r2SCAN run on Mn3P2 (space group P-3m1) finished: cell volume = 81.05 Å³, number of formula units Z = 1
LDA run on cubic HfB12 (hafnium dodecaboride) (space group No. 225) finished: cell volume = 387.3 Å³, number of atoms in the cell = 52